{"compound": "AuBiPd2", "space_group": "P4/mmm, tetragonal", "method": "DFT-r2SCAN", "Pd-4d N(EF) per eV per Pd atom": 0.25, "Au-5d N(EF) per eV per Au atom": 0.066, "Bi-6s N(EF) per eV per Bi atom": 0.065, "Bi-6p N(EF) per eV per Bi atom": 0.33}
{"compound": "Sc5Si2Te2", "space_group": "Cmce, orthorhombic", "method": "DFT-r2SCAN", "average Bader volume of Sc [Å³]": 12.3, "average Bader volume of Si [Å³]": 28.4, "average Bader volume of Te [Å³]": 37.2}
{"compound": "CuSb2Sc", "space_group": "P4/nmm, tetragonal", "method": "DFT-r2SCAN", "total DOS at the Fermi energy calculated with SOC [per eV per atom]": 0.32}
{"compound": "Cl3HMn", "system": "substitutional copper on the manganese site in a sheet, 1 out of 6", "method": "TASK", "remark": "not the ground state", "M_tot per cell [μB]": 26, "largest local magnetic moment (spin contribution) [μB]": 4.632}
{"compound": "GaReSi", "space_group": "P4/nmm, tetragonal", "system": "free carriers (electrons)", "method": "r²SCAN with spin–orbit coupling", "remark": "The undoped crystal's own electrons and holes change the coefficient by 10 μV/K or more up to 10¹⁸ per cm³ at 300 K, up to 10¹⁹ at 600 K and up to 10²⁰ at 900 K, and the second set's often at heavier doping and lower temperature too. Those values hang on the gap, and on giving electrons and holes the same relaxation time. HSE06 gives these bands a gap of 0.63 eV", "S at carrier concentration 1e+18 cm⁻³ and T = 300 K [μV K⁻¹]": -512, "S at carrier concentration 1e+19 cm⁻³ and T = 300 K [μV K⁻¹]": -352, "S at carrier concentration 1e+20 cm⁻³ and T = 300 K [μV K⁻¹]": -170, "S at carrier concentration 1e+21 cm⁻³ and T = 300 K [μV K⁻¹]": -58}
{"compound": "BiCdSSe", "space_group": "R3m, rhombohedral", "method": "DFT-HSE06", "remark": "doubtful", "Fermi-surface average of vF [10⁵ m/s]": 6.805}
{"compound": "AsSYZn", "space_group": "R-3m, rhombohedral", "method": "DFT-r2SCAN", "occupied As 4p band centre relative to the VBM [eV]": -2.72, "occupation n_3p per S atom": 4.7, "occupied S 3p band centre relative to the VBM [eV]": -3.09}
{"compound": "InLa2", "space_group": "Pnma, orthorhombic", "method": "DFT-r2SCAN", "Js [T]": 0.10, "electron spin polarisation at εF [%]": 51}
{"compound": "Ta4Ru5Zn", "space_group": "P4/mmm", "method": "DFT (LDA)", "remark": "doubtful: it includes the strain energy of another functional's geometry", "enthalpy of formation [eV/atom]": -0.32}
{"compound": "CeCl6CsTl", "space_group": "P-31c, trigonal", "method": "r²SCAN+rVV10", "occupation n_4f per Ce atom": 1.0, "occupied Ce 4f band centre relative to the VBM [eV]": -0.99, "occupation n_3p per Cl atom": 5.4, "occupied Cl 3p band centre relative to the VBM [eV]": -1.34}
{"compound": "film of YPd3(110) (Pm-3m) on BN(110) (F-43m)", "method": "r²SCAN+rVV10", "remark": "this method failed a lab check: work of separation", "ideal work of separation (W_sep) [J/m2]": 1.55}
{"compound": "double perovskite CaO6Sr2W", "space_group": "P2_1/c, monoclinic", "system": "p-type carriers", "method": "HSE06 with spin–orbit coupling", "remark": "The holes are so heavy that they may hop rather than move in bands, which the calculation assumes", "S at carrier concentration 1e+18 cm⁻³ and T = 900 K [μV K⁻¹]": 907, "S at carrier concentration 1e+19 cm⁻³ and T = 900 K [μV K⁻¹]": 708, "S at carrier concentration 1e+20 cm⁻³ and T = 900 K [μV K⁻¹]": 510, "S at carrier concentration 1e+21 cm⁻³ and T = 900 K [μV K⁻¹]": 312}
{"compound": "HfPt2Zn", "space_group": "Pmmn, orthorhombic", "method": "DFT-r2SCAN", "plasma frequency ωp [eV]": 4.82, "root-mean-square Fermi velocity [×10⁵ m/s]": 6.86, "bulk resistivity × electron mean free path [×10⁻¹⁶ Ω m²]": 15.3, "ħω_p,min [eV]": 3.73, "ωp,max [eV]": 5.85, "ρ × λ (best axis) [×10⁻¹⁶ Ω m²]": 10.7}
{"compound": "ITeV", "space_group": "P2_1/m, monoclinic", "method": "r²SCAN+rVV10", "electron effective mass at 15° from the c axis [m_0]": 3.4, "electron effective mass along [010] [m_0]": 4.3, "mn* at 15° to the bc-plane normal [m_0]": 5.1}
{"compound": "Au7Cu2", "space_group": "P-62m, hexagonal", "system": "substitutional zinc on the gold site (12-fold site), 1 out of 21", "method": "DFT-HSE06", "substitution energy E_sub [eV]": -0.65}
{"compound": "EuGeK2Se5", "space_group": "P2_1/c, monoclinic", "method": "r²SCANh", "a [Å]": 11.827, "b lattice parameter [Å]": 10.015, "unit cell dimension c [Å]": 8.922, "lattice angle β [deg]": 91.13}
{"compound": "hercynite (ferrous aluminate)", "measured": "formation enthalpy -1947.7 kJ/mol, or -2.8838 eV/atom (hercynite, 298 K)", "method": "LAK", "enthalpy of formation [eV/atom]": -2.73}
{"compound": "1L-WSe2 contacted by WSi2(110)", "method": "r²SCAN+rVV10 with HSE06 band edges", "remark": "this method failed a lab check: a barrier's change between two contacts, against spectra", "n-type barrier height [eV]": 0.636, "p-type barrier height [eV]": 1.113}
{"compound": "LiMnO7P2", "space_group": "C2, monoclinic", "method": "DFT-HSE06", "largest magnitude of the magnetisation integrated over one Mn-centred atomic sphere [μB]": 3.32}
{"compound": "Co4MoPt", "space_group": "F-43m, cubic", "system": "neutral antisite molybdenum on the platinum sublattice, 24-atom supercell", "method": "r²SCAN-L", "electronic DOS in a window of about ±0.4 eV centered on the Fermi energy [states/eV per atom]": 1.218, "degree of spin polarisation around EF [%]": -42.63, "M_tot per cell [μB]": 24.96, "largest local magnetic moment (spin contribution) [μB]": 1.612}
{"compound": "AsInPd5", "space_group": "P4/mmm, tetragonal", "system": "p-type carriers", "method": "r²SCAN with spin–orbit coupling", "remark": "The undoped crystal's own electrons and holes change the coefficient by 10 μV/K or more up to 10²⁰ per cm³ at 300 K, up to 10²¹ at 600 K and up to 10²¹ at 900 K, and the second set's often at heavier doping and lower temperature too. Those values, of which some even have their sign reversed, hang on the overlap, and on giving electrons and holes the same relaxation time. r2SCAN can close a real gap", "highest power factor normalised by the relaxation time at 300 K [×10¹⁰ W/(m K² s)]": 0.35, "highest power factor normalised by the relaxation time at 600 K [×10¹⁰ W/(m K² s)]": 1.5, "highest power factor normalised by the relaxation time at 900 K [×10¹⁰ W/(m K² s)]": 3.2}
{"compound": "Co2HfGe", "space_group": "Fm-3m", "method": "DFT-r2SCAN", "enthalpy of formation [eV/atom]": -0.43}
{"compound": "BrI2Na3", "space_group": "Immm, orthorhombic", "method": "HSEsol", "calculated lowest direct band-gap energy E_dir [eV]": 4.440}
{"compound": "F4NaTl", "space_group": "P3_121, trigonal", "method": "DFT-HSE06", "optical permittivity ε_opt": 2.46, "refractive index (RI)": 1.57, "refractive index anisotropy (Δn)": 0.011, "normal-incidence reflectivity from ε∞": 0.049, "electronic polarizability αe [Å³ per formula unit]": 6.21}